First-principles data

HNSr in Cmcm, (001)-oriented surface, film 8.1 angstroms in thickness by mBEEF → E_vac − E_VBM 2.88 eV
CdNa₄P₂ in R3̄m, (101̄4)-oriented surface, terminated by Na (out of NaP) over P (out of NaP) and Na, from the bulk band edges by r²SCAN+rVV10 → E_vac − E_VBM 3.21 eV
AlBaFO₄Sr₂ in I4/mcm, (100)-oriented surface, terminated by Sr over 2 O, from the bulk band edges by DFT-r2SCAN → E_vac − E_VBM 4.16 eV
Al4PAsSb2 in P3m1, (11-20) surface, 8.3 Å film by HISS → E_vac − E_VBM 5.72 eV
calcite-type BInO₃, (101̄4)-oriented surface by r²SCAN+rVV10 → E_vac − E_VBM 7.14 eV
VSe2 in R3m, sheet, 3 layers by r²SCAN+rVV10 (remark: doubtful) → E_vac − E_VBM 5.48 eV
Hf₂InPt₂Sb in I4̄2d, (001)-oriented surface, terminated by 2 Pt over Hf₂InSb, from the bulk band edges by DFT-r2SCAN → E_vac − E_VBM 4.96 eV
HfO₃Pb in R3̄, (112̄0)-oriented surface, film 11.3 angstroms in thickness by DFT-r2SCAN → E_vac − E_VBM 6.28 eV